First-principles data

AgSbOTe [P3m1], at 4 GPa by PBE+D3(BJ) → volume change -7.166 %
α-Ta$_{2}$C, P = 3 GPa by PBEsol → volume change -1.068 %
B$_{2}$NP [P3m1], P = 3 GPa by r2SCAN → volume change -1.301 %
AlB2-type ZrB$_{2}$, P = 10 GPa by PBEsol → volume change -3.651 %
yttrium gallium nitride YGaN$_{2}$ [P$\bar{4}$m2], P = 5 GPa by r2SCAN → volume change -3.304 %
3R-AlCuO$_{2}$, P = 4 GPa by PBEsol → volume change -2.186 %
ε-TiH2 [I4/mmm], at 9 GPa by PBEsol → volume change -5.313 %
thallium bismuth sulfide TlBiS$_{2}$ [R$\bar{3}$m], P = 2 GPa by PBEsol → volume change -3.818 %
nickeline (NiAs), P = 5 GPa by PBEsol → volume change -3.011 %
wurtzite InN [P6$_{3}$mc], P = 10 GPa by PBEsol → volume change -6.149 %
ferroelectric LiNbO3 [R3c], at 16 GPa by PBEsol → volume change -10.26 %
rhombohedral Al$_{4}$C$_{3}$ [R$\bar{3}$m], P = 4 GPa by PBEsol → volume change -2.283 %
tetragonal ZrH$_{2}$, P = 16 GPa by PBEsol → volume change -9.220 %
wurtzite AlN, P = 10 GPa by PBEsol → volume change -4.442 %
delafossite CuInO2 [R-3m], at 3 GPa by PBEsol → volume change -2.384 %
AlB2-type ScB$_{2}$, P = 10 GPa by PBEsol → volume change -4.492 %
AlB2-type HfB2 [P6/mmm], at 8 GPa by PBEsol → volume change -2.834 %
γ-MoC, P = 15 GPa by PBEsol → volume change -3.667 %
Co$_{4}$GeSi$_{3}$ [R3], P = 7.5 GPa by PBE → volume change -3.295 %
gallium aluminum antimonide GaAlSb$_{2}$ [P$\bar{4}$m2], P = 4 GPa by PBEsol → volume change -6.303 %
cristobalite-like BPO$_{4}$, P = 4.5 GPa by PBEsol → volume change -7.384 %
2H delafossite AlAgO$_{2}$, P = 4 GPa by PBEsol → volume change -2.241 %
Lu [P63/mmc], at 4 GPa by PBEsol → volume change -6.783 %
HgPbSeTe [R3m], P = 1.5 GPa by r2SCAN → volume change -6.315 %
rutile SnO$_{2}$ [P4$_{2}$/mnm], P = 1.5 GPa by PBEsol → volume change -0.778 %
AlBAs$_{2}$ [R3m], P = 10 GPa by PBEsol → volume change -8.950 %
4H hexagonal Ag, P = 5 GPa by PBEsol → volume change -3.738 %
lanthanum yttrium aluminum oxide LaYAl$_{2}$O$_{6}$ [I$\bar{4}$2m], P = 3 GPa by PBEsol → volume change -1.407 %
AlBPSb [P3m1], P = 3 GPa by PBEsol → volume change -3.045 %
hcp Hf, P = 4 GPa by PBEsol → volume change -3.286 %
hafnium silicide HfSi [P6$_{3}$/mmc], P = 1.5 GPa by PBE → volume change -1.331 %
ZrSiO$_{4}$ [I4$_{1}$/amd], P = 10 GPa by PBEsol → volume change -4.052 %